DFT results

Calculations on rocksalt YAs with PBE+SOC yield a unit cell volume of 197.7 Å³ and a number of atoms in the cell of 8.